When CoCrF6 (space group R-3) is calculated with DFT-PBE, the mass per unit volume is 3.74 g/cm³, the energy above the convex hull of competing phases is -38 meV per atom, the cohesive energy of the solid is 4.25 eV atom⁻¹ and the density of states at the Fermi energy is 0.89 per eV per atom.
We ran DFT-PBEsol on CoV3 (space group #223) (using the V3Ir cell parameters) and found that its lowest ω_opt(Γ) (< 0 if imaginary) is 149.8 1/cm.
We ran G0W0@r²SCAN on Ti2ZrS6 (space group #162) (start: r²SCAN) and found that its lowest direct Eg^QP (G0W0 from r2SCAN) is 1.43 eV and its r2SCAN-based G0W0 direct–fundamental gap difference is 0.34 eV.
We ran optB88-vdW on an isolated sheet of MoNbS4 (space group #8) (2L) and found that its cleaving energy is 0.58 J m-2.
We ran PET-OMAD-S (machine-learned potential) on Cs2PtC2 (space group P-3m1) and found that its B0 is 38 GPa.
We ran r²SCANh on YCa2H7 (space group #139) and found that its E_form is -0.65 eV atom⁻¹.
When dolomite-type SrSn(BO3)2 (space group R-3) is calculated with DFT-r2SCAN, the mass per unit volume is 4.51 g/cm³, the energy above the convex hull of competing phases is -17 meV per atom and the cohesive energy of the solid is 6.07 eV atom⁻¹.
We ran revPBE on Cu2Se (space group #63) and found that its calculated energy gap is 0.00 eV. In experiments on Cu2Se (phase not stated), the band gap is 1.2 eV (possibly direct).
We ran r²SCAN, for the best-conducting or the mean polarisation on RhTe2 (space group Fm-3m) and found that its photon energy at which the interband ε2 reaches 1 for the best-conducting or the mean polarization is 0.63 eV and its energy of the lowest-lying plasmon mode for the most conducting or the mean polarization is 7.45 eV.
We ran DFT-r2SCAN on AlScB4 (space group #55) and found that its fraction of incident solar radiation absorbed by a flat surface is 46 %, its localized surface plasmon resonance quality factor −ε1/ε2 at 555 nm is 0.00, its reflectance (555 nm) is 45 %, its visible light transmittance of a film 10 nm thick is 38 %, its reflectance difference between polarizations at 555 nm is 21 points and its Ep,mid/Ep,max of the three principal plasma energies is 0.61.
When Cd2PI (space group #122) is calculated with r²SCAN+rVV10, the E_form is -0.35 eV atom⁻¹.
When InLaS3 (space group #62) is calculated with DFT-r2SCAN, the mass per unit volume is 5.23 g/cm³, the energy above the convex hull of competing phases is 20 meV per atom and the cohesive energy of the solid is 4.67 eV atom⁻¹. As measured, InLaS3 (orthorhombic, Pbam) has a density of 4.73 g/cm³ (directly measured density).